First-principles data

formula & space group & system & theory & result \\
\hline
tetragonal SrPdAs & #109 & - & r2SCAN & bulk elastic modulus 74 GPa \\
tetragonal VCoPdPt & #119 & - & r2SCAN & spectral position of the reflectivity minimum 450 nm; reflectance at the local minimum of the reflection spectrum 60 % \\
Sc6PdZn5 & Cmmm & - & r2SCAN & density of states at the Fermi energy 0.67 per eV per atom \\
monoclinic ZnSnP4O12 & #15 & - & r2SCAN & B/G ratio 2.17; vl 4.66 km s⁻¹; transverse sound velocity 2.49 km s⁻¹; mean sound speed 2.78 km s⁻¹; ΘD 351 K; minimum lattice thermal conductivity κ_min 0.96 W/(m K) \\
monoclinic Y6C2N & #12 & - & r2SCAN+rVV10 & elastic stiffness C11 88.6 GPa; elastic stiffness C12 43.2 GPa; elastic stiffness C13 69.4 GPa; elastic stiffness C22 164 GPa; elastic stiffness C23 30.6 GPa; elastic stiffness C33 111 GPa \\
orthorhombic BaEr2S4 & #62 & - & r2SCAN & elastic stiffness C11 106 GPa; elastic stiffness C12 36.5 GPa; elastic stiffness C13 42.3 GPa; elastic stiffness C22 127 GPa; elastic stiffness C23 49.1 GPa; elastic stiffness C33 119 GPa \\
C20H14F4O4 & P-1 & at 1 GPa & CHGNet 0.3.0+D3(BJ) (machine-learned potential) & softest optical mode frequency at q = 0 (negative if unstable) 27.60 1/cm \\
orthorhombic K2SnTe3 & #64 & - & r2SCAN+rVV10 & calculated minimum direct band gap 1.21 eV; calculated band gap with SOC 1.05 eV \\